CaTh3P4 (Pm-3m) by r²SCAN → ΔR between polarizations at 555 nm 0 points